[DFT (r2SCAN)] V2Ru5Si (space group Pbam): modulus of elasticity in shear = 147 GPa, elastic modulus = 378 GPa, ν = 0.28, density = 10 g cm⁻³, B = 289 GPa, universal elastic anisotropy (AU) = 0.18
[DFT (r2SCAN)] amorphous Fe67B17P16 (remark: a learned potential made the glass): density = 6.86 g cm⁻³